Computed values

1. zirconium disulfide in P3̄m1, #164: the study of doping limits (r2SCAN+rVV10, against HSE06's band edges) n-type doping limit below the CBM -0.90 eV
2. W(110) in contact with bixbyite-type Sc₂O₃(110): r2SCAN+rVV10 (remark: this method failed a lab check: a work of adhesion's change between two substrates) interfacial work of separation 1.75 J/m2, adhesion work (no more than twice the surface energy of the metal) 1.75 J/m2, contact angle (CA) 124 degrees
3. SrPb₂Br₅Cl in Cm, #8: PET-OMat-S (machine-learned potential) lowest zone-center optical phonon frequency (negative if imaginary) 19.70 cm^-1
4. Mg₂SnZnO₄ in P2/m, #10: hybrid DFT (HSE06) calculated E_gap 1.27 eV
5. Be3ZnSe4 in P-43m, +0.5% biaxial strain in the (110) plane: DFT (r2SCAN) average volume per atom 18.7 A^3/atom
6. antifluorite dicalcium stannide, uniaxially strained by +1% along [001]: hybrid DFT (HSE06) calculated E_gap 1.03 eV; vs lab value: unstrained Ca2Sn (Pnma): band gap = 0.9 eV (298 K, from conductivity slope or optical absorption edge, not stated which)
7. Cs₂GeCl₄ in I4/mmm, #139: r2SCAN+rVV10 occupied Cl 3p band center relative to the valence band maximum -3.29 eV
8. Ti₃SnC₂ MAX phase in P6₃/mmc, #194: PBEsol + SOC phonon energy at which the cumulative resistivity at 77 K reaches 50% of its total 17 meV